cerium zirconium oxide (Ce₂ZrO₆) (space group P3̄m1, #164); r²SCAN; net moment 0.00 μB per atom